Calculated properties

Ti2AgAu (Pmma) by r2SCAN -> bare plasma frequency ω_pl 3.27 eV, root-mean-square Fermi velocity 3.59 ×10⁵ m/s, figure of merit ρ_0λ 17.9 ×10⁻¹⁶ Ω m², minimum unscreened plasma frequency 2.52 eV, maximum Drude plasma frequency 3.91 eV, ρλ product along the best axis 13.3 ×10⁻¹⁶ Ω m²
Mg16ZnAl12 (Cm) by r2SCAN -> bare plasma frequency ω_pl 4.26 eV, root-mean-square Fermi velocity 6.55 ×10⁵ m/s, figure of merit ρ_0λ 19.4 ×10⁻¹⁶ Ω m², minimum unscreened plasma frequency 4.16 eV, maximum Drude plasma frequency 4.34 eV, ρλ product along the best axis 18.9 ×10⁻¹⁶ Ω m²
Y4AuGaO (Cmcm) by r2SCAN -> bare plasma frequency ω_pl 0.91 eV, root-mean-square Fermi velocity 2.58 ×10⁵ m/s, figure of merit ρ_0λ 170 ×10⁻¹⁶ Ω m², minimum unscreened plasma frequency 0.81 eV, maximum Drude plasma frequency 1.05 eV, ρλ product along the best axis 121 ×10⁻¹⁶ Ω m²
RhCu8Zn6 (R-3) by r2SCAN -> bare plasma frequency ω_pl 5.41 eV, root-mean-square Fermi velocity 6.32 ×10⁵ m/s, figure of merit ρ_0λ 11.3 ×10⁻¹⁶ Ω m², minimum unscreened plasma frequency 4.96 eV, maximum Drude plasma frequency 5.62 eV, ρλ product along the best axis 10.8 ×10⁻¹⁶ Ω m²
CoAuSe2 (P21/m) by r2SCAN -> bare plasma frequency ω_pl 0.36 eV, root-mean-square Fermi velocity 1.70 ×10⁵ m/s, figure of merit ρ_0λ 699 ×10⁻¹⁶ Ω m², minimum unscreened plasma frequency 0.32 eV, maximum Drude plasma frequency 0.41 eV, ρλ product along the best axis 572 ×10⁻¹⁶ Ω m²
Ca2Rh3P3 (Pmmn) by r2SCAN -> bare plasma frequency ω_pl 2.90 eV, root-mean-square Fermi velocity 4.34 ×10⁵ m/s, figure of merit ρ_0λ 26.6 ×10⁻¹⁶ Ω m², minimum unscreened plasma frequency 2.69 eV, maximum Drude plasma frequency 3.22 eV, ρλ product along the best axis 22.9 ×10⁻¹⁶ Ω m²
Nb2Fe3Ru (R-3m) by r2SCAN -> bare plasma frequency ω_pl 2.23 eV, root-mean-square Fermi velocity 1.82 ×10⁵ m/s, figure of merit ρ_0λ 21.1 ×10⁻¹⁶ Ω m², minimum unscreened plasma frequency 2.06 eV, maximum Drude plasma frequency 2.31 eV, ρλ product along the best axis 19.4 ×10⁻¹⁶ Ω m²
Mn2RhIr9 (P4/mmm) by r2SCAN -> bare plasma frequency ω_pl 4.69 eV, root-mean-square Fermi velocity 3.63 ×10⁵ m/s, figure of merit ρ_0λ 8.97 ×10⁻¹⁶ Ω m², minimum unscreened plasma frequency 3.46 eV, maximum Drude plasma frequency 5.20 eV, ρλ product along the best axis 7.52 ×10⁻¹⁶ Ω m²
Y4CuAg2Zn (R-3m) by r2SCAN -> bare plasma frequency ω_pl 4.36 eV, root-mean-square Fermi velocity 5.50 ×10⁵ m/s, figure of merit ρ_0λ 14.7 ×10⁻¹⁶ Ω m², minimum unscreened plasma frequency 4.34 eV, maximum Drude plasma frequency 4.37 eV, ρλ product along the best axis 14.6 ×10⁻¹⁶ Ω m²
Ti2IrS6 (C2/m) by r2SCAN+rVV10 -> bare plasma frequency ω_pl 1.85 eV, root-mean-square Fermi velocity 3.14 ×10⁵ m/s, figure of merit ρ_0λ 48.9 ×10⁻¹⁶ Ω m², minimum unscreened plasma frequency 0.25 eV, maximum Drude plasma frequency 3.12 eV, ρλ product along the best axis 17.5 ×10⁻¹⁶ Ω m²
Mn4Co3Ru (Pmmm) by r2SCAN -> bare plasma frequency ω_pl 3.75 eV, root-mean-square Fermi velocity 2.87 ×10⁵ m/s, figure of merit ρ_0λ 11.6 ×10⁻¹⁶ Ω m², minimum unscreened plasma frequency 3.13 eV, maximum Drude plasma frequency 4.05 eV, ρλ product along the best axis 9.96 ×10⁻¹⁶ Ω m²
HfCu4ZnAl2 (R-3m) by r2SCAN -> bare plasma frequency ω_pl 5.29 eV, root-mean-square Fermi velocity 6.23 ×10⁵ m/s, figure of merit ρ_0λ 11.9 ×10⁻¹⁶ Ω m², minimum unscreened plasma frequency 4.93 eV, maximum Drude plasma frequency 5.95 eV, ρλ product along the best axis 9.21 ×10⁻¹⁶ Ω m²